formula & space group & functional & remark & result \\
\hline
Mg6AgZn & I4/mmm & LAK & - & unit-cell volume (Z = 2) 324.7 Å³ \\
Ca$_2$NiPdZn & Imm2 & vdW-DF-cx & - & unit-cell volume (Z = 2) 195.5 Å³; volume per atom 19.55 Å³ \\
AuNTaZr$_2$ & P4/mmm & r2SCAN & - & unit-cell volume (5 atoms) 83.94 Å³ \\
Mn2CoGe & F-43m & r2SCAN+rVV10 & doubtful: the run may have ended in a false, metastable or unconverged electronic or spin state & unit-cell volume (16 atoms) 207.7 Å³; volume per atom 12.98 Å³ \\
Ga$_5$In$_3$S$_3$Se$_5$ & P3m1 & rVV10 & - & unit-cell volume 419.2 Å³; number of atoms in the cell 16 \\
As$_4$Cs$_3$H$_4$Rb & P1 & PBEsol & - & unit-cell volume 322.3 Å³; number of atoms in the cell 12 \\
Cl$_6$CsNaSn$_2$ & P4/mmm & PBEsol & - & unit-cell volume 328.9 Å³; number of formula units Z 1; volume per atom 32.89 Å³ \\
As$_2$Ge & P-42$_1$m & r2SCAN & - & unit-cell volume 151.2 Å³; number of formula units Z 2; volume per atom 25.20 Å³ \\